Computed values

At the r²SCAN+rVV10 level, Ba3Ag4As4 in Immm shows an energy above hull of 33 meV/atom, a cohesive energy of 3.63 eV/atom, a states at Fermi level of 0.12 per eV per atom, an unenhanced Sommerfeld coefficient of 3.1 mJ/(mol K²) and a density of 7.07 g/cm³.
According to r²SCAN, cubic perovskite europium(II) titanate (EuTiO3) has an energy above hull of 15 meV/atom, a cohesive energy of 6.53 eV/atom, a states at Fermi level of 0.26 per eV per atom, an unenhanced Sommerfeld coefficient of 3.10 mJ/(mol K²) and a density of 6.94 g/cm³. Experimentally, it has a density of 6.952 g/cm³ (perovskite type, X-ray cell volume).
According to r²SCAN, Mg2HfZn9 in R-3m has an energy above hull of 55 meV/atom, a cohesive energy of 2.04 eV/atom, a states at Fermi level of 0.35 per eV per atom, an unenhanced Sommerfeld coefficient of 9.7 mJ/(mol K²), a density of 7.25 g/cm³ and a formation energy with spin-orbit coupling of -0.122 eV/atom.
According to r²SCAN, Mg6Ag2Al in Immm has an energy above hull of 53 meV/atom, a cohesive energy of 2.25 eV/atom, a states at Fermi level of 0.32 per eV per atom, an unenhanced Sommerfeld coefficient of 6.84 mJ/(mol K²) and a density of 3.47 g/cm³.
According to r²SCAN, Sc₆SnGe₂S₃ in C2/m has an energy above hull of 74 meV/atom, a cohesive energy of 5.11 eV/atom, a states at Fermi level of 0.29 per eV per atom, an unenhanced Sommerfeld coefficient of 8.3 mJ/(mol K²), a density of 4.33 g/cm³ and a formation energy with spin-orbit coupling of -1.440 eV/atom.
At the r²SCAN+rVV10 level, La₆AsP₂Te₃ in C2/m shows an energy above hull of 0.0 meV/atom, a cohesive energy of 5.50 eV/atom, a states at Fermi level of 0.43 per eV per atom, an unenhanced Sommerfeld coefficient of 12.1 mJ/(mol K²), a density of 6.07 g/cm³ and a formation energy with spin-orbit coupling of -1.910 eV/atom.
According to r²SCAN, Cu₆GaAl in P-6m2 has an energy above hull of 4 meV/atom, a cohesive energy of 3.87 eV/atom, a states at Fermi level of 0.31 per eV per atom, an unenhanced Sommerfeld coefficient of 5.76 mJ/(mol K²) and a density of 8.20 g/cm³.
According to r²SCAN, YRhZnGe₂ in I-4m2 has an energy above hull of 33 meV/atom, a cohesive energy of 4.46 eV/atom, a states at Fermi level of 0.33 per eV per atom, an unenhanced Sommerfeld coefficient of 3.85 mJ/(mol K²) and a density of 7.63 g/cm³.
According to r²SCAN+rVV10, YAuSb in P3m1 has an energy above hull of 101 meV/atom, a cohesive energy of 4.55 eV/atom, a states at Fermi level of 0.44 per eV per atom, an unenhanced Sommerfeld coefficient of 3.12 mJ/(mol K²), a density of 9.26 g/cm³ and a formation energy with spin-orbit coupling of -0.914 eV/atom.
According to r²SCAN, RhCu₃ in Pm-3m has an energy above hull of 41 meV/atom, a cohesive energy of 4.24 eV/atom, a states at Fermi level of 0.72 per eV per atom, an unenhanced Sommerfeld coefficient of 6.84 mJ/(mol K²) and a density of 10.05 g/cm³.
At the r²SCAN+rVV10 level, Ba₅GaI₅ in C2/m shows an energy above hull of 29 meV/atom, a cohesive energy of 3.48 eV/atom, a states at Fermi level of 0.21 per eV per atom, an unenhanced Sommerfeld coefficient of 5.6 mJ/(mol K²), a density of 4.47 g/cm³ and a formation energy with spin-orbit coupling of -1.524 eV/atom.
According to r²SCAN, Mg2PdAg in P4/mmm has an energy above hull of 12 meV/atom, a cohesive energy of 3.05 eV/atom, a states at Fermi level of 0.34 per eV per atom, an unenhanced Sommerfeld coefficient of 3.24 mJ/(mol K²) and a density of 6.49 g/cm³.
At the r²SCAN level, TbAl₂Si₂ in P-3m1 shows an energy above hull of 0.0 meV/atom, a states at Fermi level of 0.31 per eV per atom, an unenhanced Sommerfeld coefficient of 3.65 mJ/(mol K²) and a density of 4.46 g/cm³.
According to r²SCAN, Sc₂SiSe in R-3m has an energy above hull of 57 meV/atom, a cohesive energy of 5.13 eV/atom, a states at Fermi level of 0.17 per eV per atom, an unenhanced Sommerfeld coefficient of 1.60 mJ/(mol K²) and a density of 3.96 g/cm³.
According to r²SCAN, BaNiPdSb₂ in I-4m2 has an energy above hull of 44 meV/atom, a cohesive energy of 3.87 eV/atom, a states at Fermi level of 0.47 per eV per atom, an unenhanced Sommerfeld coefficient of 5.50 mJ/(mol K²), a density of 7.55 g/cm³ and a formation energy with spin-orbit coupling of -0.687 eV/atom.
According to r²SCAN, WPd₃Pt₄ in I4/mmm has an energy above hull of 21 meV/atom, a cohesive energy of 5.55 eV/atom, a states at Fermi level of 0.62 per eV per atom, an unenhanced Sommerfeld coefficient of 11.76 mJ/(mol K²), a density of 17.59 g/cm³ and a formation energy with spin-orbit coupling of -0.165 eV/atom.
At the r²SCAN level, ScMnCu4Zn2 in P4/mmm shows an energy above hull of 72 meV/atom, a cohesive energy of 3.37 eV/atom, a states at Fermi level of 0.43 per eV per atom, an unenhanced Sommerfeld coefficient of 8.16 mJ/(mol K²) and a density of 7.39 g/cm³.
At the r²SCAN level, NbZn₃Al₃ in R-3m shows an energy above hull of 74 meV/atom, a cohesive energy of 3.29 eV/atom, a states at Fermi level of 0.22 per eV per atom, an unenhanced Sommerfeld coefficient of 3.57 mJ/(mol K²) and a density of 5.20 g/cm³.
According to r²SCAN, Ti2MnRh9 in P4/mmm has an energy above hull of 0.0 meV/atom, a cohesive energy of 5.65 eV/atom, a states at Fermi level of 0.89 per eV per atom, an unenhanced Sommerfeld coefficient of 25.2 mJ/(mol K²) and a density of 10.74 g/cm³.
At the r²SCAN+rVV10 level, Ag₃PtCl₈ in C222 shows an energy above hull of 27 meV/atom, a cohesive energy of 2.83 eV/atom, a states at Fermi level of 0.46 per eV per atom, an unenhanced Sommerfeld coefficient of 13.2 mJ/(mol K²), a density of 4.63 g/cm³ and a formation energy with spin-orbit coupling of -0.661 eV/atom.
At the r²SCAN+U level, Tl2FeHfO6 in R3 shows an energy above hull of 141 meV/atom, a states at Fermi level of 0.12 per eV per atom, an unenhanced Sommerfeld coefficient of 2.9 mJ/(mol K²), a density of 9.64 g/cm³ and a formation energy with spin-orbit coupling of -1.816 eV/atom.
According to r²SCAN, Pd₁₂Cu₃Al in P4/mmm has an energy above hull of 27 meV/atom, a cohesive energy of 4.23 eV/atom, a states at Fermi level of 1.05 per eV per atom, an unenhanced Sommerfeld coefficient of 39.4 mJ/(mol K²) and a density of 10.91 g/cm³.
At the r²SCAN level, YCo₂Al₂B in P4/mmm shows an energy above hull of 71 meV/atom, a cohesive energy of 4.96 eV/atom, a states at Fermi level of 0.40 per eV per atom, an unenhanced Sommerfeld coefficient of 5.58 mJ/(mol K²) and a density of 5.33 g/cm³.
According to r²SCAN, CaMoB₄ in P6/mmm has an energy above hull of 75 meV/atom, a cohesive energy of 5.80 eV/atom, a states at Fermi level of 0.19 per eV per atom, an unenhanced Sommerfeld coefficient of 2.70 mJ/(mol K²) and a density of 4.95 g/cm³.
At the r²SCAN level, Ca₂IrPt₃Ge₄ in P-4m2 shows an energy above hull of 9 meV/atom, a cohesive energy of 5.20 eV/atom, a states at Fermi level of 0.31 per eV per atom, an unenhanced Sommerfeld coefficient of 7.3 mJ/(mol K²), a density of 10.39 g/cm³ and a formation energy with spin-orbit coupling of -0.798 eV/atom.
At the r²SCAN level, Ni₅Ge₂ in C2/c shows an energy above hull of 105 meV/atom, a cohesive energy of 4.58 eV/atom, a states at Fermi level of 0.65 per eV per atom, an unenhanced Sommerfeld coefficient of 10.71 mJ/(mol K²) and a density of 9.13 g/cm³.
According to r²SCAN, La₆RuGe₂ in P-62m has an energy above hull of 57 meV/atom, a cohesive energy of 4.77 eV/atom, a states at Fermi level of 0.77 per eV per atom, an unenhanced Sommerfeld coefficient of 16.38 mJ/(mol K²) and a density of 6.98 g/cm³.
At the r²SCAN level, Nb2PdAu in P4/mmm shows an energy above hull of 41 meV/atom, a cohesive energy of 5.34 eV/atom, a states at Fermi level of 0.63 per eV per atom, an unenhanced Sommerfeld coefficient of 6.00 mJ/(mol K²), a density of 12.19 g/cm³ and a formation energy with spin-orbit coupling of -0.268 eV/atom.
According to r²SCAN, Cs₂URu₃O₁₂ in R-3m has an energy above hull of 0.0 meV/atom, a cohesive energy of 5.07 eV/atom, a states at Fermi level of 0.22 per eV per atom, an unenhanced Sommerfeld coefficient of 9.4 mJ/(mol K²), a density of 5.94 g/cm³ and a formation energy with spin-orbit coupling of -1.768 eV/atom.
According to r²SCAN, Au9Sn in C2/m has an energy above hull of 32 meV/atom, a cohesive energy of 3.40 eV/atom, a states at Fermi level of 0.29 per eV per atom, an unenhanced Sommerfeld coefficient of 6.9 mJ/(mol K²), a density of 17.36 g/cm³ and a formation energy with spin-orbit coupling of 0.012 eV/atom.
According to r²SCAN, CuZnSe₂ in P3m1 has an energy above hull of 50 meV/atom, a cohesive energy of 3.08 eV/atom, a states at Fermi level of 0.46 per eV per atom, an unenhanced Sommerfeld coefficient of 4.36 mJ/(mol K²) and a density of 5.56 g/cm³.
According to r²SCAN, Y2Ti2Co15 in R-3m has an energy above hull of 27 meV/atom, a cohesive energy of 4.78 eV/atom, a states at Fermi level of 0.62 per eV per atom, an unenhanced Sommerfeld coefficient of 27.7 mJ/(mol K²) and a density of 7.77 g/cm³.